tetragonal TiRh; r2SCAN; nearest neighbours (Ti–Rh) 2.69 Å
DyCuOSe (space group P4/nmm); r2SCAN; highest polar longitudinal frequency 574 cm-1
barium molybdate (space group P2_1/m); LDA (remark: doubtful: it includes the strain energy of another functional's geometry); formation energy -2.80 eV per atom [measured: BaMoO4 (I41/a): formation enthalpy = -370 kcal/mol (298 K)]
K2PdICl3 (space group Amm2); r2SCAN+rVV10; mean Bader basin volume (K) 20.9 Å³; mean Bader basin volume (Pd) 22.4 Å³; mean Bader basin volume (I) 47.1 Å³; mean Bader basin volume (Cl) 31.3 Å³
Sr3(BO3)P (space group P6_3/mmc), V(P); r2SCAN with HSE06 band edges; emission width at 300 K (electron capture at charge +2) 0.43 eV
Ca2OsO6 (space group P4_2/mnm); r2SCAN; electron density of states mass 1.7 m_e; effective density of conduction states at 300 K 5.5e+19 per cm³; distance to the next conduction band 0.15 eV; hole mass 3.1 m_e; hole density of states mass 3.1 m_e; effective density of valence states at 300 K 1.3e+20 per cm³
VFe5Al2 (space group I4/mmm); r2SCAN; nearest neighbours (Fe–Fe) 2.51 Å; nearest neighbours (V–Fe) 2.51 Å; nearest neighbours (Fe–Al) 2.54 Å
CrFe2Ru (space group P4/mmm); r2SCAN; interband ε2 (3 eV) 23; interband ε2 (5 eV) 7.7
Ag2Ru2O7 (space group C2/m); r2SCAN; distance to the next valence band of its spin 0.02 eV
Mg2Zn3S2Se3 (space group R3m); PET-OMat-S (machine-learned potential); lowest optical phonon at the zone centre (negative if imaginary) 34.02 cm⁻¹
Cu3Ga3Te4Se2 (space group C2); HSE06; theoretical band gap 1.31 eV
Sc8Ni2Rh (space group C2/m); r2SCAN; theoretical band gap 0.00 eV
Tl6CdF8 (space group R-3); r2SCAN; hole mass (in the ab plane) 1.9 m_e; hole mass (along c) 2.3 m_e
AgCuInTe3 (space group Cm); PBEsol; formation energy -0.14 eV per atom
CsCuSe (space group Cmcm), +2.4% uniaxial strain along [100]; PBE0+SOC; volume 38.2 Å³ per atom
Hf4Ni2S (space group C2/m); r2SCAN; unscreened plasma energy of free electrons 3.34 eV; least unscreened plasma energy over polarisations 2.42 eV; lowest plasmon 18.60 eV; plasmonic quality −ε1/ε2 at 633 nm 0.06; sunlight absorbed by an opaque piece 45 %; daylight through a 10 nm film 28 %
Rb5RuO4F2 (space group Amm2); HSE06; sizes of the largest moments within atomic spheres (Ru) 0.47 μB
BaCa2P2 (space group P-3m1), (10-11) surface, ending in Ca over P; r2SCAN+rVV10; tensile surface stress averaged over directions 0.9 N/m
KAcHfO4 (space group I4mm); r2SCAN; electron density of states mass 1.8 m_e; effective density of conduction states at 300 K 5.8e+19 per cm³; distance to the next conduction band 0.00 eV; hole mass 3.1 m_e; hole density of states mass 8.5 m_e; effective density of valence states at 300 K 6.2e+20 per cm³
Cs2ZnOs(CN)6 (space group Fm-3m); r2SCAN; mean electron effective mass 4.20 electron masses
Ag2Ga2Se3S (space group C2); r2SCAN; hole mass (at 23° from the normal to the bc plane) 0.39 m_e; hole mass (along b) 0.94 m_e; hole mass (at 23° from c) 1.3 m_e
HfAg3S4 (space group P-43m), V(Hf)⁰, 32 atoms per supercell; r2SCAN+SOC; density of states within about 0.4 eV of the Fermi level 0.699 states/eV per atom
Ca3Al (space group Pnma); r2SCAN; bulk modulus 25 GPa
TiNiCuGa (space group F-43m); r2SCAN; reflectance (450 nm) 43 %; reflectance (550 nm) 43 %; reflectance (633 nm) 41 %; reflectance (650 nm) 42 %